DFT results

r2SCAN run on CaNi2Si(10-10) surface (space group #194), 2 Si termination above CaNi2 finished: WF = 4.46 eV
PBEsol run on Cu2NiPd3(110) surface (space group #123), 6.2 Å thick layer finished: WF = 5.10 eV
r2SCAN run on Rh5ScY4(001) surface (space group #123), a half-occupied layer of Y termination above Rh and Sc finished: WF = 2.37 eV
r2SCAN run on CoFe6Rh2(103) surface (space group #139) finished: WF = 4.08 eV